DFT results

Q: What does r²SCAN+U give for Ba7Ca2Mn3V2O20 (No. 166)?
A: The volume of the unit cell (hexagonal axes) is 1521 Å³ and the number of formula units Z is 3.

Q: What does MACE-MPA-0 (machine-learned potential) give for MoPt3 (No. 47)?
A: The unit-cell volume is 61.69 Å³ and the number of formula units Z is 1.

Q: What does r²SCAN+SOC give for Ti2N2S (No. 139)?
A: The volume of the conventional unit cell (Z = 2) is 166.3 Å³.

Task: estimate the optB88-vdW result for SnAsS3 (No. 148).
Answer: volume of the conventional unit cell (hexagonal axes, 30 atoms) 783.9 Å³

Task: estimate the HSE06 result for TiTaMo6 (No. 38).
Answer: conventional cell volume (16 atoms) 250.6 Å³

Task: estimate the GGA-PBEsol result for RuPdAs (No. 216).
Answer: unit cell volume 186.5 Å³ and number of atoms in the cell 12

Q: What does HSE06 give for IrPdCuGa (No. 216)?
A: The conventional cell volume is 215.9 Å³ and the number of atoms in the cell is 16.

Q: What does GGA-PBEsol give for Au2GeSb (No. 59)?
A: The conventional cell volume is 169.8 Å³ and the number of formula units Z is 2.

Q: What does PET-MAD-S 1.6 (machine-learned potential) give for LaScO3 (No. 167)?
A: The unit cell volume (hexagonal axes, 30 atoms) is 396.9 Å³.

Q: What does r²SCAN give for Li5BaCu3 (No. 191)?
A: The volume of the unit cell is 207.5 Å³ and the number of atoms in the cell is 9.

Q: What does OFR2 give for Ru2VGe (No. 225)?
A: The unit-cell volume (16 atoms) is 212.0 Å³.

Task: estimate the r²SCAN+U result for MnAl2GeO6 (No. 146).
Answer: unit cell volume (hexagonal axes, Z = 3) 280.8 Å³

Task: estimate the PET-OMAD-S (machine-learned potential) result for NaIr3B (No. 191).
Answer: unit cell volume (10 atoms) 139.6 Å³

Q: What does Stillinger-Weber (force field) give for CdZnSe2 (No. 156)?
A: The cell volume V is 100.3 Å³ and the number of formula units Z is 1.

Q: What does SevenNet-l3i5 (machine-learned potential) give for KLaTa2O6 (No. 123)?
A: The cell volume V is 134.1 Å³ and the number of atoms in the cell is 10.

Q: What does r²SCANh give for Zn16Sn15TeO48 (No. 146)?
A: The unit cell volume (hexagonal axes) is 2710 Å³, the number of atoms in the cell is 240 and the volume per atom is 11.29 Å³.

Q: What does HSE06 give for Sr2Au2Bi (Immm)?
A: The unit-cell volume is 289.2 Å³ and the number of atoms in the cell is 10.

Task: estimate the PBE+D3 result for CaCu5-type LaNi5.
Answer: cell volume V (6 atoms) 83.16 Å³

Task: estimate the r²SCAN+U result for V3MoO6 (No. 146).
Answer: cell volume (hexagonal axes, 30 atoms) 318.0 Å³

Q: What does r²SCAN give for Ni3Pt2 (No. 139)?
A: The cell volume V is 126.1 Å³ and the number of formula units Z is 2.

Q: What does GGA-PBE give for MnCoPd2 (No. 47)?
A: The unit cell volume (Z = 1) is 56.55 Å³.

Q: What does GGA-PBEsol give for LaPd2Ga (No. 194)?
A: The cell volume V (Z = 2) is 158.9 Å³.

Task: estimate the GGA-PBEsol result for Ti3VC4 (No. 221).
Answer: cell volume V (8 atoms) 76.66 Å³

Task: estimate the GGA-PBEsol result for Ge2BiTaO6 (Amm2).
Answer: unit-cell volume (Z = 2) 303.1 Å³

Q: What does EAM (force field) give for Fe2Ni3 (R-3m)?
A: The unit cell volume (hexagonal axes, Z = 3) is 159.8 Å³.

Task: estimate the PET-OMAD-S+D3(BJ) (machine-learned potential) result for SBr (No. 41).
Answer: volume of the conventional unit cell 396.6 Å³ and number of formula units Z 8

Q: What does OFR2 give for η-Ti3N2 (No. 166)?
A: The cell volume V (hexagonal axes) is 165.7 Å³, the number of formula units Z is 3 and the volume per atom is 11.05 Å³.

Q: What does GGA-PBEsol give for In2GaAlN4 (No. 156)?
A: The cell volume is 105.2 Å³, the number of formula units Z is 1 and the volume per atom is 13.15 Å³.

Q: What does MACE-MPA-0 (machine-learned potential) give for Cd2MgZnSe4 (No. 17)?
A: The volume of the unit cell is 442.8 Å³, the number of formula units Z is 2 and the volume per atom is 27.68 Å³.

Task: estimate the r²SCAN result for Ba3CaSe4 (No. 123).
Answer: cell volume 275.2 Å³ and number of formula units Z 1

Q: What does HSE06 give for MgZn7In8P8S8 (No. 1)?
A: The volume of the unit cell is 745.0 Å³ and the number of formula units Z is 1.

Task: estimate the GGA-PBE result for Cd2SeTe (P3m1).
Answer: volume of the conventional unit cell (4 atoms) 130.7 Å³